* petedunnite (CaZnSi$_2$O$_6$), $\mathrm{N_{O}}$ defect, on the 8f position with (x, y, z) = (0.15, 0.02, 0.01): r2SCAN with HSE06 band edges zero-phonon line for electron capture in charge state 0 4.31 eV, structural relaxation energy after a defect of charge 0 captures an electron 1.44 eV, average vibrational quantum for electron capture by a centre of charge 0 77 meV, lower-bound Huang-Rhys factor for capture of an electron by the defect with charge 0 18.6, luminescence band maximum for radiative capture of an electron by the defect with charge 0 2.87 eV
* RbDyO$_2$ (R$\bar{3}$m), $\mathrm{Dy_{i}}$ defect: r2SCAN with HSE06 band edges (remark: further charges may be stable) ZPL energy for hole capture by the +1 charge state 3.27 eV, reorganisation energy λ for hole capture by a centre of charge +1 0.52 eV, mean phonon energy of the q → q + 1 hole-capture transition with q = +1 61 meV, lower bound to the Huang-Rhys S factor for hole capture at a centre in charge state +1 8.4, classical hole capture barrier from the configuration coordinate diagram (initial charge +1) 3.69 eV, PL band maximum ħω_max for radiative capture of a VBM hole in charge state +1 2.76 eV